Calculated properties

Q: What does r²SCAN give for ordered ZnP₀.₅Sb₀.₂₅As₁.₂₅ [Cm, No. 8]?
A: The volume of the unit cell (24 atoms) is 539.0 Å³ and the volume per atom is 22.46 Å³.